DFT results

Calculations on Zr4AuCu [#97] with SevenNet-l3i5 (machine-learned potential) yield a lowest optical-branch frequency at the BZ center (negative for an imaginary mode) of 56.81 1/cm.
With hybrid DFT (HSE06), we obtain for zirconium ditelluride [#227] a lowest optical-branch frequency at the BZ center (negative for an imaginary mode) of 55.46 1/cm.
With DFT-PBEsol, we obtain for Hg6S3Se2Te [#160] a lowest optical-branch frequency at the BZ center (negative for an imaginary mode) of 12.92 1/cm.
With MACE-MPA-0 (machine-learned potential), we obtain for Co7Fe [#44] a lowest optical-branch frequency at the BZ center (negative for an imaginary mode) of 93.05 1/cm.